First-principles data

| Crystal | Symmetry | Method | Computed band gap [eV] |
|---|---|---|---|
| KLiInAs2 | C2/m | HSE06 | 0.60 |